With HSE03, we obtain for Ba$_4$Zn$_6$TlCdSn$_8$ (I$\bar{4}$2m, No. 121) an average volume per atom of 27.2 Å³/atom.

Calculations on C$_8$H$_8$CuF$_6$N$_4$Sb (P$\bar{1}$, No. 2) with r2SCAN+rVV10 shifted to the HSE06 gap yield a photon energy hν at the 1 per micron onset of direct absorption of 2.95 eV, a theoretical excess of the optical onset over the energy gap of 0.00 eV, a photon energy hν at the 10 per micron onset of direct absorption of 2.98 eV, an α at 589 nm (direct transitions only) of 0.00 per μm and a maximum theoretical PV efficiency for a 0.5-micrometer-thick absorber (direct absorption only) of 5.2 %.

Calculations on TlCu$_2$TeCl$_8$ (P$\bar{1}$, No. 2) with r2SCAN+rVV10 yield an on-site magnetic moment m_Cu of 0.33 μB.

Calculations on Heusler TiCu$_2$Al (+1.6% biaxial strain in the (001) plane, other dimensions held) with HISS (remark: without LO-TO splitting) yield an ω$_{max}$(Γ) of 289 1/cm.

With r2SCAN+rVV10, we obtain for Cs$_4$IO$_5$ (I4, No. 79) a theoretical smallest valence-to-conduction band separation at the same k-point of 1.66 eV and a theoretical band gap including spin-orbit coupling of 0.77 eV.

Calculations on Zn2HfMo4N8 (P2/m) with DFT-r2SCAN yield an average volume per atom of 10.4 Å³/atom.

With MS1, we obtain for ReIr3 (P63/mmc) a formation energy from the elements of -0.15 eV per atom.

With r2SCAN+rVV10 shifted to the HSE06 gap, we obtain for Cs3Sc2CrTe6 (C2/m) a theoretical excess of the optical onset over the energy gap of 0.21 eV, a photon energy hν at the 10 per micron onset of direct absorption of 2.18 eV, an α at 589 nm (direct transitions only) of 7.8 per μm and a maximum theoretical PV efficiency for a 0.5-micrometer-thick absorber (direct absorption only) of 26.9 %.

Calculations on Ca$_2$Ir$_2$GaAl (Ibam, No. 72) with DFT-r2SCAN yield a formation energy from the elements of -0.68 eV per atom.

With DFT-r2SCAN, we obtain for Ag$_{\mathrm{i}}$ diffusion in zinc monoselenide (ZnSe) (q=+1) a three-dimensional migration energy of 0.32 eV.

Calculations on Sc$_3$AsTe$_3$ (P6$_3$/m, No. 176) with r2SCAN+rVV10 yield a Fermi-level density of states g(E$_F$) in the presence of SOC of 0.06 per eV per atom.

Calculations on ZrSnS$_2$Se$_2$ (P$\bar{3}$m1, No. 164) with r2SCAN+D3(BJ) yield a directionally averaged hole effective mass (harmonic mean) of 0.363 mₑ.